formula	space group	method	result
monoclinic ordered Sn0.5Ge1.5SiN4	Pm	MACE-MPA-0 (machine-learned potential)	cell volume 175.5 Å³; number of atoms in the cell 14
In4P2AsBi	R3m	SevenNet-l3i5 (machine-learned potential)	cell volume (hexagonal axes, Z = 3) 730.7 Å³